According to DFT-r2SCAN, ZrNbAs [I4/mmm] (+1.6% biaxial strain in the (001) plane) has a lowest optical phonon at the zone centre (negative if imaginary) of 106.6 cm⁻¹.

At the r²SCAN+rVV10 shifted to the HSE06 gap level, ZnAu2(CN)8·8H2O [P-1] shows a refractive index at long wavelengths of 1.61, an electronic permittivity of 2.60, a refractive index at 589 nm of 1.63, a birefringence at long wavelengths of 0.199, a birefringence at 589 nm of 0.210 and a Abbe number of 47.

According to DFT-HSE06, Rh2CdSn3 [Fmmm] has a lowest optical phonon at the zone centre (negative if imaginary) of -77.31 cm⁻¹.

At the DFT-r2SCAN level, C15 LaCo2 [Fd-3m, cubic] shows a volume of 16.4 Å³/atom.

At the r²SCAN+rVV10 level, InP2S6 [R3] shows a volume of 22.7 Å³/atom.

According to MACE-MPA-0 (machine-learned potential), Sc4PdNi3 intermetallic [R-3m, rhombohedral] (-3% biaxial strain in the (0001) plane, other dimensions held) has an energy relative to the unstrained cell of 23.92 meV/atom and a mean in-plane stress, positive in tension of -8.257 GPa.

At the r²SCAN+rVV10 level, GdHBrCl [P-6m2, hexagonal] shows an electron mass (in the ab plane) of 47 m_e.

At the HISS level, SrCeHg2 intermetallic [P4/mmm, tetragonal] (remark: doubtful: it includes the strain energy of another functional's geometry) shows an energy of mixing from CeHg and SrHg in the Pm-3m structure of 337.5 meV/atom.

At the DFT-r2SCAN level, Cs3Mg2F7 (cesium magnesium fluoride) [I4/mmm, tetragonal] shows a bulk modulus of 46 GPa.

At the DFT-r2SCAN level, Ba2YAlO5 (barium yttrium aluminum oxide) [P21/c, monoclinic] shows an isochoric specific heat at 298 K of 0.386 J/(g K).

According to r²SCAN shifted to the HSE06 gap, K3TmSc2O6 [C2/m] (remark: 4f levels left out) has an onset of direct absorption at 1 per μm of 5.86 eV, a theoretical onset above band gap of 0.41 eV, an onset of direct absorption at 10 per μm of 6.00 eV, a direct absorption at 589 nm of 0.00 per μm and an efficiency of an ideal solar cell 0.5 μm thick by direct absorption of 0.0 %.

According to DFT-r2SCAN, Ba5Nb3O3F20 [P63/m, hexagonal] has a vibrational free energy (50 K) of 49 meV/atom, a vibrational free energy (100 K) of 45 meV/atom, a vibrational free energy (200 K) of 31 meV/atom, a vibrational free energy (298 K) of 7 meV/atom, a vibrational free energy (600 K) of -106 meV/atom and a vibrational free energy (1000 K) of -313 meV/atom.